## vanadinite (V$_{3}$Pb$_{5}$O$_{12}$Cl)
r2SCAN results
field gradient Vzz (V): -2.47 ×10²¹ V/m²
field gradient's asymmetry (V): 0.02
quadrupole coupling size (V): 3.10 MHz
highest NQR line (V): 0.665 MHz
field gradient Vzz (Cl): 0.106 ×10²¹ V/m²
field gradient's asymmetry (Cl): 0.00

## C$_{8}$H$_{12}$CuN$_{4}$O$_{6}$V$_{2}$ [P2$_{1}$/c, No. 14]
r2SCAN+rVV10 results
field gradient Vzz (Cu): -6.50 ×10²¹ V/m²
field gradient's asymmetry (Cu): 0.53
quadrupole coupling size (Cu): 34.6 MHz
highest NQR line (Cu): 18.1 MHz
field gradient Vzz (V): -3.68 ×10²¹ V/m²
field gradient's asymmetry (V): 0.25

## MgRh$_{2}$Cu intermetallic [C2/m, No. 12]
r2SCAN results
field gradient Vzz (Mg): -1.60 ×10²¹ V/m²
field gradient's asymmetry (Mg): 0.36
quadrupole coupling size (Mg): 7.68 MHz
highest NQR line (Mg): 2.25 MHz
field gradient Vzz (Rh): -5.19 ×10²¹ V/m²
field gradient's asymmetry (Rh): 0.14

## scandium hafnium nitride (Sc$_{2}$Hf$_{2}$N$_{3}$) [C2/m, No. 12]
r2SCAN results
field gradient Vzz (Sc): 0.68 ×10²¹ V/m²
field gradient's asymmetry (Sc): 0.67
quadrupole coupling size (Sc): 3.64 MHz
highest NQR line (Sc): 0.743 MHz
field gradient Vzz (Hf): -17.0 ×10²¹ V/m²
field gradient's asymmetry (Hf): 0.01

## LaMg$_{2}$Zn$_{2}$Ga$_{2}$ intermetallic [R-3m, No. 166]
r2SCAN results
field gradient Vzz (La): 1.51 ×10²¹ V/m²
field gradient's asymmetry (La): 0.00
quadrupole coupling size (La): 7.52 MHz
highest NQR line (La): 1.61 MHz
field gradient Vzz (Mg): -0.28 ×10²¹ V/m²
field gradient's asymmetry (Mg): 0.00

## rubidium silver niobium bromide (RbAgNbBr$_{6}$) [P-31c, No. 163]
r2SCAN+rVV10 results
field gradient Vzz (Nb): -15.3 ×10²¹ V/m²
field gradient's asymmetry (Nb): 0.00
quadrupole coupling size (Nb): 119 MHz
highest NQR line (Nb): 19.8 MHz
field gradient Vzz (Br): 17.5 ×10²¹ V/m²
field gradient's asymmetry (Br): 0.39

## Rh$_{2}$In$_{3}$ intermetallic [Immm, No. 71]
r2SCAN results
field gradient Vzz (Rh): -4.79 ×10²¹ V/m²
field gradient's asymmetry (Rh): 0.04

## sodium yttrium neptunium selenide (Na$_{3}$Y$_{3}$NpSe$_{8}$) [R-3m, No. 166]
r2SCAN+rVV10 results
field gradient Vzz (Na): -0.083 ×10²¹ V/m²
field gradient's asymmetry (Na): 0.08
quadrupole coupling size (Na): 0.209 MHz
highest NQR line (Na): 0.105 MHz
field gradient Vzz (Y): 1.04 ×10²¹ V/m²
field gradient's asymmetry (Y): 0.64

## Mg$_{5}$Al(OH)$_{13}$·4H$_{2}$O [P1, No. 1]
r2SCAN+rVV10 results
field gradient Vzz (Al): -2.25 ×10²¹ V/m²
field gradient's asymmetry (Al): 0.80
quadrupole coupling size (Al): 7.98 MHz
highest NQR line (Al): 2.18 MHz

## Ba2Au3Zn4Sn [P-4m2]
r2SCAN results
field gradient Vzz (Ba): -0.50 ×10²¹ V/m²
field gradient's asymmetry (Ba): 0.51
quadrupole coupling size (Ba): 2.87 MHz
highest NQR line (Ba): 1.50 MHz
field gradient Vzz (Sn): -19.9 ×10²¹ V/m²
field gradient's asymmetry (Sn): 0.00

## BaLaCuTeSe2 [Cmcm]
r2SCAN+rVV10 results
field gradient Vzz (Ba): -4.92 ×10²¹ V/m²
field gradient's asymmetry (Ba): 0.54
quadrupole coupling size (Ba): 28.1 MHz
highest NQR line (Ba): 14.7 MHz
field gradient Vzz (La): 3.74 ×10²¹ V/m²
field gradient's asymmetry (La): 0.77

## magnesium zinc aluminum germanide (Mg$_{3}$ZnAl$_{3}$Ge$_{2}$) [P-62m, No. 189]
r2SCAN results
field gradient Vzz (Ge): -3.45 ×10²¹ V/m²
field gradient's asymmetry (Ge): 0.00
quadrupole coupling size (Ge): 16.4 MHz
highest NQR line (Ge): 2.73 MHz

## BaPdAl intermetallic [Pbcm, No. 57]
r2SCAN results
field gradient Vzz (Ba): -14.4 ×10²¹ V/m²
field gradient's asymmetry (Ba): 0.06
quadrupole coupling size (Ba): 82.1 MHz
highest NQR line (Ba): 41.1 MHz
field gradient Vzz (Pd): 8.92 ×10²¹ V/m²
field gradient's asymmetry (Pd): 0.06

## ordered Rh$_{2}$As$_{0.5}$P$_{0.5}$ [P4/mmm, No. 123]
r2SCAN results
field gradient Vzz (Rh): -0.84 ×10²¹ V/m²
field gradient's asymmetry (Rh): 0.18
field gradient Vzz (As): 0.89 ×10²¹ V/m²
field gradient's asymmetry (As): 0.00
quadrupole coupling size (As): 6.68 MHz
highest NQR line (As): 3.34 MHz

## C13H14BN3O [P1]
r2SCAN+rVV10 results
field gradient Vzz (B): 0.68 ×10²¹ V/m²
field gradient's asymmetry (B): 0.38
quadrupole coupling size (B): 0.669 MHz
highest NQR line (B): 0.343 MHz
field gradient Vzz (O): 15.9 ×10²¹ V/m²
field gradient's asymmetry (O): 0.75

## TlPmSe$_{2}$O$_{8}$ [C2/m, No. 12]
r2SCAN results
field gradient Vzz (Tl): -5.76 ×10²¹ V/m²
field gradient's asymmetry (Tl): 0.06
field gradient Vzz (Se): -5.90 ×10²¹ V/m²
field gradient's asymmetry (Se): 0.20